DFT results

KEuW2O6 (space group Fm-3m) by r²SCAN → formation enthalpy -2.46 eV atom⁻¹
KAuSn2 (space group I-42m) by HSE06 → calculated bandgap energy 0.67 eV
Li2GaGe (space group Fm-3m) by GGA-PBE → formation enthalpy -0.26 eV atom⁻¹
Ba2CuBeO4 (space group P21) by the learned potential PET-MAD, at its own relaxed structure and not DFT's → volume after relaxation with a machine learning potential 16.02 Å³/atom, MLFF-predicted E_form after MLFF relaxation -2.306 eV atom⁻¹, ΔE_MLIP vs. competing phases (all phases MLIP-relaxed) 94 meV/atom